First-principles data

Compound; Space group; System; Functional; Remark; Result
ceria (CeO2); Fm-3m; Fe on Ce's site; r2SCAN with HSE06 band edges; further charges may be stable; "ZPL (e⁻ capture at q = 0) 2.09 eV; relaxation energy for electron capture in charge state 0 0.96 eV; average phonon energy for electron capture in charge state 0 55 meV; configuration-coordinate crossing-point barrier for electron capture by the 0 charge state 0.34 eV; PL peak position for radiative electron capture by the 0 charge state 1.14 eV; emission bandwidth at 300 K for electron capture by a center of charge 0 0.61 eV"
MgGaF5; C2221; Mg on Ga's site; r2SCAN with HSE06 band edges; further charges may be stable; "ZPL (e⁻ capture at q = 0) 4.94 eV; relaxation energy for electron capture in charge state 0 1.93 eV; average phonon energy for electron capture in charge state 0 49 meV; lower bound on the Huang–Rhys factor S for electron capture in charge state 0 39.7; configuration-coordinate crossing-point barrier for electron capture by the 0 charge state 1.17 eV; PL peak position for radiative electron capture by the 0 charge state 3.01 eV"
Bi3(TeO6)(BO3); P63; tin at the bismuth position; r2SCAN with HSE06 band edges; -; "zero-phonon line (ZPL) for hole capture at q = -1 2.19 eV; E_rel (h⁺ capture at q = -1) 1.08 eV; average phonon energy for hole capture in charge state -1 50 meV; lower limit on the Huang–Rhys factor for hole capture by a center of charge -1 21.5; classical barrier for nonradiative hole capture in charge state -1 0.29 eV; peak emission energy E_em for hole capture at charge -1 (if radiative) 1.12 eV"
CuMgVO4; Cmcm; O vacancy, site 8g at 0.25 0.02 0.25; r2SCAN with HSE06 band edges; further charges may be stable; "zero-phonon line (ZPL) for hole capture at q = 0 1.41 eV; E_rel (h⁺ capture at q = 0) 0.74 eV; average phonon energy for hole capture in charge state 0 24 meV; lower limit on the Huang–Rhys factor for hole capture by a center of charge 0 31.2; classical barrier for nonradiative hole capture in charge state 0 0.16 eV; peak emission energy E_em for hole capture at charge 0 (if radiative) 0.68 eV"
Ca4Al6O13; I-43m; chlorine at the oxygen position, site 2a at 0 0 0; r2SCAN with HSE06 band edges; -; "zero-phonon line (ZPL) for hole capture at q = 0 5.22 eV; E_rel (h⁺ capture at q = 0) 2.36 eV; peak emission energy E_em for hole capture at charge 0 (if radiative) 2.86 eV; emission bandwidth at 300 K for hole capture by a center of charge 0 0.85 eV"
WO(P2O7); C2/m; interstitial copper; r2SCAN+rVV10 with HSE06 band edges; further charges may be stable; "ZPL (e⁻ capture at q = +2) 1.89 eV; relaxation energy for electron capture in charge state +2 0.61 eV; average phonon energy for electron capture in charge state +2 84 meV; lower bound on the Huang–Rhys factor S for electron capture in charge state +2 7.3; configuration-coordinate crossing-point barrier for electron capture by the +2 charge state 0.67 eV; PL peak position for radiative electron capture by the +2 charge state 1.28 eV"
RbLaW2O8; C2/m; rubidium-on-lanthanum antisite; r2SCAN with HSE06 band edges; further charges may be stable; "ZPL (e⁻ capture at q = -1) 4.06 eV; relaxation energy for electron capture in charge state -1 1.41 eV; average phonon energy for electron capture in charge state -1 52 meV; lower bound on the Huang–Rhys factor S for electron capture in charge state -1 27.0; configuration-coordinate crossing-point barrier for electron capture by the -1 charge state 1.25 eV; PL peak position for radiative electron capture by the -1 charge state 2.65 eV"
B4 ZnO; -; interstitial carbon; HSE06 hybrid DFT; further charges may be stable; "zero-phonon line (ZPL) for hole capture at q = +1 1.75 eV; E_rel (h⁺ capture at q = +1) 1.49 eV"